First-principles data

AlZr4N2S [P-6m2] | r²SCAN | distance to the convex hull 81 meV atom⁻¹ | cohesive energy (E_coh) 6.36 eV atom⁻¹ | density of states at the Fermi level 0.34 per eV per atom | band-structure Sommerfeld coefficient γ_band 6.40 mJ/(mol K²) | D_calc 5.98 g cm⁻³